DFT results

| Compound | Symmetry | Case | Method | Remark | Result |
|---|---|---|---|---|---|
| Sc8O3N5 | R-3m, no. 166 | - | DFT-r2SCAN | - | number of electrons in occupied 3d states per Sc atom 1.5; centre of gravity of the occupied Sc 3d states with respect to the Fermi energy -4.26 eV; number of electrons in occupied 2p states per O atom 5.0; centre of gravity of the occupied O 2p states with respect to the Fermi energy -6.68 eV; number of electrons in occupied 2p states per N atom 4.3; centre of gravity of the occupied N 2p states with respect to the Fermi energy -4.50 eV |
| Tb(SeO3)Cl | Pnma, no. 62 | - | DFT-r2SCAN | - | vibrational free energy at 50 K 56 meV/atom; vibrational free energy at 100 K 53 meV/atom; vibrational free energy at 200 K 37 meV/atom; vibrational free energy at 298 K 13 meV/atom; vibrational free energy at 600 K -97 meV/atom; vibrational free energy at 1000 K -300 meV/atom |
| Y2ScRh3Ni3In3 | Imm2, no. 44 | - | HSE12s | - | computed energy gap 0.0 eV |
| ScTiSnN | P6_3mc, no. 186 | - | DFT-r2SCAN | - | volume-specific absorption cross-section σ_abs/V of a small sphere in H₂O (400–700 nm) 15 μm²/μm³; volume-specific absorption cross-section σ_abs/V of a small sphere in H₂O (700–1350 nm) 5.9 μm²/μm³ |
| SrBe3O4 | P-62c, no. 190 | Al_{Be} center, 4f (1/3, 2/3, z) with z = 0.57, growth limit where the defect's ΔHf is lowest | r²SCAN with HSE06 band edges | - | formation energy (EF = Eg/2) -0.49 eV |
| glassy O0.4545Hf0.1818Si0.1818N0.1818 | - | C_{O} center, site-averaged | DFT-r2SCAN | the same calculation in HSE06 failed its lab check in oxides; a learned potential made the glass | (2-/0) defect level above the top of the valence band 1.62 eV; (-/2+) defect level above the top of the valence band 1.33 eV; (2-/+) defect level above the top of the valence band 1.57 eV |
| ZrNb3(PO4)6 | R3 | - | DFT-r2SCAN | has imaginary modes; may be too low, without LO-TO splitting | high-frequency edge of the phonon DOS 1252 cm^-1 |
| LiSr2(CN2)Br3 | Fd-3m | - | DFT-r2SCAN | - | shear elastic modulus 15.8 GPa; modulus of elasticity 42.0 GPa; Poisson's ratio (μ) 0.33; calculated density 3.92 g/cm^3; inverse volume compressibility 40.7 GPa; universal anisotropy factor AU 0.42 |
| Cm2PN4 | Pnma | - | DFT-r2SCAN | - | ⟨q_Bader⟩(Cm) 1.99 e; Bader partial charge averaged over P sites 3.57 e; Bader partial charge averaged over N sites -1.89 e |
| La2Mg3In4 | Cmce, no. 64 | - | DFT-r2SCAN | - | number of electrons in occupied 5d states per La atom 2.3; centre of gravity of the occupied La 5d states with respect to the Fermi energy -1.52 eV; number of electrons in occupied 4f states per La atom 0.1; centre of gravity of the occupied La 4f states with respect to the Fermi energy -1.09 eV; number of electrons in occupied 5s states per In atom 1.3; centre of gravity of the occupied In 5s states with respect to the Fermi energy -5.41 eV |
| SrAsO3 | P1, no. 1 | - | DFT-r2SCAN | signs depend on the cell's orientation | e21 component of the piezoelectric stress tensor -0.05 C m⁻²; e22 component of the piezoelectric stress tensor 0.41 C m⁻²; e23 component of the piezoelectric stress tensor -0.23 C m⁻²; e24 component of the piezoelectric stress tensor -0.06 C m⁻²; e25 component of the piezoelectric stress tensor 0.05 C m⁻²; e26 component of the piezoelectric stress tensor 0.03 C m⁻² |
| Rb3LaNp2O9 | P-3m1, no. 164 | - | r²SCAN+U | - | minimum neptunium–oxygen bond distance d_min 2.01 Å; minimum lanthanum–oxygen bond distance d_min 2.40 Å; minimum rubidium–oxygen bond distance d_min 3.06 Å |
| BaC4O4 | I4/mcm, no. 140 | - | DFT-r2SCAN | - | effective mass of electrons in the (001) plane 11 m_e; electron effective mass along [001] 1.9 m_e |
| CuGa5Te8 | C2, no. 5 | - | r²SCAN+rVV10 | - | electron DOS mass mde 0.30 m_e; conduction band effective density of states Nc at room temperature 4.1e+18 cm^-3; energy distance from the lowest conduction band to the next 0.51 eV; hole effective mass 0.52 m_e; hole DOS effective mass 0.91 m_e; effective valence band density of states (300 K) 2.2e+19 cm^-3 |
| SiC4H8Br4 | P2_1/m, no. 11 | - | DFT-HSE06 | - | computed energy gap 5.5 eV |
| RaHBr | P4/nmm, no. 129 | - | r²SCAN+rVV10 | - | number of electrons in occupied 1s states per H atom 1.7; VBM-referenced center of mass of the occupied H 1s partial DOS -0.53 eV; number of electrons in occupied 4p states per Br atom 5.8; VBM-referenced center of mass of the occupied Br 4p partial DOS -2.19 eV |